Computed values

[r2SCAN+U] LaMoP2O8 (P-3m1): formation energy = -2.82 eV/atom
[DFT-r2SCAN] Co4Fe3 (R3m): elastic constant (C11) = 366 GPa, elastic constant (C12) = 134 GPa, elastic constant (C13) = 95.8 GPa, elastic constant (C33) = 392 GPa, elastic constant (C44) = 89.5 GPa, elastic constant (C14) = 37.4 GPa
[DFT-r2SCAN] AlPdRhZr (F-43m): unscreened plasma energy of free electrons = 4.32 eV, lowest plasmon = 15.33 eV, sunlight absorbed by an opaque piece = 47 %, daylight through a 10 nm film = 39 %, mean interband ε2 from 800 to 2500 nm = 32
[DFT-r2SCAN] Ru2OF5 (P3_121): magnetisation = 0.040 T
[a dielectric-dependent hybrid+SOC] KTaO3–Ca0.5Pb0.5SnO3 heterointerface (substrate: Sr0.5Pb0.5SnO3(001)) (remark: this method failed a lab check: barrier for electrons): electron barrier from the first layer into the second = 0.187 eV
[DFT-r2SCAN] HfCuKS3 (Cmcm), at 300 K: lattice thermal conductivity = 3.0 W/(m K), isotopically pure lattice thermal conductivity = 3.0 W/(m K), lattice thermal conductivity in 100 nm grains = 2.3 W/(m K), lattice thermal diffusivity = 1.6 mm²/s, isochoric heat capacity = 1.79 MJ/(m³ K), heat capacity weighted anharmonic linewidth percent of frequency = 2.6
[r2SCAN shifted to the HSE06 gap] PbAgTlF6 (P4_2nm): onset of direct absorption at 1 per μm = 3.49 eV, calculated onset above band gap = 0.06 eV, onset of direct absorption at 10 per μm = 3.49 eV, direct absorption at 589 nm = 0.00 per μm, efficiency of an ideal solar cell 0.5 μm thick by direct absorption = 1.3 %
[a dielectric-dependent hybrid+SOC] SrSnO3–PbHf0.75Ti0.25O3 heterointerface (substrate: KNbO3(001)): hole barrier from the first layer into the second = -1.60 eV, calculated first layer's gap = 4.49 eV, calculated second layer's gap = 3.01 eV
[DFT-PBEsol] TlGd2 (P6_3/mmc): net magnetic moment = 5.01 μB/atom
[r2SCAN with HSE06 band edges] Be2Ge2As3P (C2), O(P): unpaired electrons (charge +1) = 0.00, unpaired electrons (charge 0) = 1, unpaired electrons (charge -1) = 0.00, unpaired electrons (charge -2) = 1
[DFT-r2SCAN] Y2RuIrGa (Imm2), (110) surface, ending in half a plane of Ga over Y: surface energy = 1.48 J/m2
[r2SCAN shifted to the HSE06 gap] Fe2BaSe4 (I4/m): calculated onset above band gap = 0.37 eV, onset of direct absorption at 10 per μm = 2.30 eV, direct absorption at 589 nm = 0.00 per μm, efficiency of an ideal solar cell 0.5 μm thick by direct absorption = 13.9 %